Calculations on monoclinic LuMnF5 (C2/c, No. 15) with r²SCAN+U yield an n-type DOS effective mass of 0.59 m_e, a CB effective density of states at 300 K of 1.1e+19 cm⁻³, a gap to the next-higher conduction band in the same spin channel of 1.46 eV, an effective hole mass for density of states calculations of 30 m_e, a valence band effective density of states N_v at 300 K of 4.1e+21 cm⁻³ and an E(VB) − E(VB−1) in the spin channel of the valence-band maximum of 0.85 eV.
Calculations on triclinic C3H11ClNOP (P-1, No. 2) with r²SCAN+rVV10 yield an elastic shear modulus of 5.8 GPa, an elastic modulus of 15.6 GPa, a Poisson ratio (ν) of 0.33, a mass density of 1.37 g cm⁻³, a bulk modulus −V(∂P/∂V) of 14.6 GPa and a universal anisotropy factor A_U of 1.3.
With r²SCAN+rVV10, we obtain for monoclinic Ba2Bi2O5 (P2_1/c, No. 14) a mass density of 7.77 g cm⁻³, a decomposition energy ΔE_d (compound minus competing phases) of -36 meV per atom and a cohesive energy of 4.77 eV/atom.
With PBEsol, we obtain for trigonal Pt3Ir2Co5 (P3m1, No. 156) a density of electronic states g(E) within roughly 0.2 eV on either side of the Fermi level of 1.235 states/eV per atom, a spin polarization near the Fermi level of -16.27 % and a maximum site-projected spin moment of 1.812 μ_B.
With HSE06, we obtain for WGe2 (I4/mmm) (remark: doubtful: it includes the strain energy of another functional's geometry) a heat of formation of 0.06 eV/atom.
Calculations on BaZnSe2 (Pmc21) with r²SCAN+rVV10 shifted to the HSE06 gap yield a computed absorption onset relative to the band gap of 0.07 eV, an energy at which direct absorption first reaches 10 per micrometre of 3.06 eV, an α_dir(589 nm) of 1.8 per μm and a theoretical maximum power conversion efficiency of a 0.5 μm thick solar cell from direct absorption of 20.9 %.
With r²SCAN + spin-orbit coupling, we obtain for monoclinic Sr2(SO3)(SO4) (Cm, No. 8) a spin-splitting energy ΔE (VB) of 1 meV and an energy separation of the spin-split conduction bands of 0.00 meV.
Calculations on amorphous SiN0.786 (ρ = 2.637 g/cm³) with r²SCAN+rVV10 (remark: a learned potential made the glass; this method failed its lab check; its conductivities tend to be low) yield an Allen-Feldman thermal conductivity at 300 K of 1.04 W/(m K) and a thermal diffusivity α at 300 K of 0.556 mm²/s.
With BEEF-vdW, we obtain for tetragonal Zr2Pd2Cu2GaAl (P-4m2, No. 115) a density of electronic states g(E) within roughly 0.4 eV on either side of the Fermi level of 0.444 states/eV per atom.
Calculations on V/InAs(001) with r2SCAN yield an interfacial energy of -0.12 J/m^2.
Calculations on Ti2TeSe6 (C2/m) with r²SCAN+rVV10 yield an exfoliation energy per unit area of 18.0 meV/Å^2, an E_exf per atom of 71 meV per atom and an exfoliation energy E_exf referenced to a more stable stacking sequence of 19.7 meV/Å^2.
Calculations on tetragonal FeNi12Ga3 (P4/mmm, No. 123) with r2SCAN yield a J_s of 0.54 T and a DOS spin polarization at E_F of -51 %.
With r²SCAN+rVV10, we obtain for monoclinic BaSrPt (C2/m, No. 12) a C44 of 8.7 GPa, a C55 of 7.4 GPa, a C66 of 9.3 GPa, a C15 of 1.4 GPa, a C25 of -3.1 GPa and a C35 of -6.9 GPa.
With r2SCAN, we obtain for hexagonal La3LuBeS7 (P6_3, No. 173) (300 K) a κ_L,a of 1.5 W/(m K), a lattice thermal conductivity along [010] of 1.5 W/(m K) and a c-axis lattice thermal conductivity of 2.6 W/(m K).
With r²SCAN+rVV10, we obtain for the Ti2O(0001) (P-3m1)/Nd2O3(0001) (P-3m1) interface (remark: this method failed a lab check: work of separation) a work of separation W_sep of 2.51 J/m^2.
With r²SCAN+rVV10, we obtain for P-3m1 SnS2(0001) on I4/mmm Na4OI2(001) a work of separation W_sep of 0.196 J/m^2, a minimum interfacial distance of 3.63 Å and an interfacial dipole energy of 0.818 eV.
Calculations on Ca2Fe(BO3)2 (P-1) with r²SCAN+U yield an E(VB) − E(VB−1) in the spin channel of the valence-band maximum of 1.11 eV.
Calculations on tetragonal Mn2CoZn (P4mm, No. 99) ((100) in-plane biaxial strain of +1.5%) with LDA yield a net spin moment of 1.96 μB/atom.
With r²SCAN on a learned potential's paths, we obtain for S migration by the interstitial mechanism in rock-salt MgS (Fm-3m) (path: the easiest) an activation barrier for hopping of 0.25 eV.
With r2SCAN, we obtain for hexagonal LiBeSb (P6_3mc, No. 186) an energy above hull (E_hull) of 15 meV per atom, a cohesive energy of 2.97 eV/atom, a mass density of 4.50 g cm⁻³ and a ΔH_f (incl. SOC) of -0.327 eV/atom.
With r2SCAN, we obtain for hexagonal MnNiGe(10-10) surface (P6_3/mmc, No. 194) (NiGe termination above 2 Mn) a local magnetic moment of the topmost Mn atoms of 3.84 μ_B.
Calculations on Li2GdIO6 (R-3) with r2SCAN yield an electron occupation of the 2p subshell per oxygen atom of 5.0 and an occupied O 2p band center relative to the valence band maximum of -2.01 eV.
Calculations on hexagonal Pt2GaSi2 (P6_3/mmc, No. 194) with r2SCAN yield an imaginary part of the interband dielectric function at 0.5 eV of 47, an imaginary part of the interband dielectric function at 0.75 eV of 34, an imaginary part of the interband dielectric function at 1 eV of 25, an imaginary part of the interband dielectric function at 1.25 eV of 21, an imaginary part of the interband dielectric function at 1.5 eV of 13 and an imaginary part of the interband dielectric function at 2 eV of 9.5.
With r2SCAN, we obtain for cubic NiHg (Pm-3m, No. 221) an intensity reflection coefficient at 450 nm of 51 %, an intensity reflection coefficient at 550 nm of 32 %, an intensity reflection coefficient at 633 nm of 45 % and an intensity reflection coefficient at 650 nm of 48 %.